cuprite (Cu2O), zinc incorporated on the copper sublattice (Zn_Cu), under the most favorable growth conditions for the defect; r²SCAN with HSE06 band edges (remark: further charges may be stable); E_form at the VBM (q = +1) 0.71 eV; E_form at the VBM (q = 0) 2.00 eV
BaY2Te4 in Pnma, interstitial Ba, in the growth that favours it most; r²SCAN+rVV10 with HSE06 band edges (remark: further charges may be stable); E_form at the VBM (q = +2) 0.77 eV; E_form at the VBM (q = +1) 2.07 eV; E_form at the VBM (q = 0) 3.45 eV
yttrium copper tungsten oxide YCuW2O8 in P-1, zirconium incorporated on the yttrium sublattice (Zr_Y), under the most favorable growth conditions for the defect; r²SCAN with HSE06 band edges (remark: further charges may be stable); E_form at the VBM (q = +2) 0.45 eV; E_form at the VBM (q = +1) 0.14 eV; E_form at the VBM (q = 0) 1.83 eV; E_form at the VBM (q = -2) 7.32 eV
LaMg2NbN4 in Pmn21, C on N's site, site 2a at 0 0.14 0.53, in the growth that favours it most; r²SCAN with HSE06 band edges; E_form at the VBM (q = +1) 1.32 eV; E_form at the VBM (q = 0) 1.88 eV; E_form at the VBM (q = -1) 3.36 eV